With r2SCAN, we obtain for orthorhombic ScPdAg2 (#59) a real permittivity ε′ at 633 nm of 2.9 and an absorptive part ε_2 of the complex permittivity for 633 nm light of 15.
With r2SCAN, we obtain for tetragonal Ca2PtGa12 (#123) a real permittivity ε′ at 633 nm of 1.6 and an absorptive part ε_2 of the complex permittivity for 633 nm light of 28.
Calculations on tetragonal La2AuAl7 (#115) with r2SCAN yield a real permittivity ε′ at 633 nm of -4.6 and an absorptive part ε_2 of the complex permittivity for 633 nm light of 31.
With r2SCAN, we obtain for orthorhombic BaAu2Zn (#62) a real permittivity ε′ at 633 nm of -3.5 and an absorptive part ε_2 of the complex permittivity for 633 nm light of 16.
With r2SCAN, we obtain for tetragonal CuAuGe (#129) a real permittivity ε′ at 633 nm of -13 and an absorptive part ε_2 of the complex permittivity for 633 nm light of 25.
With r2SCAN, we obtain for monoclinic La2CuIn2 (#12) a real permittivity ε′ at 633 nm of -0.14 and an absorptive part ε_2 of the complex permittivity for 633 nm light of 19.
Calculations on Y2RuAg (P4/mmm) with r2SCAN yield a real permittivity ε′ at 633 nm of -2.8 and an absorptive part ε_2 of the complex permittivity for 633 nm light of 14.
Calculations on orthorhombic PdAu8Sn2 (#71) with r2SCAN yield a real permittivity ε′ at 633 nm of -13 and an absorptive part ε_2 of the complex permittivity for 633 nm light of 16.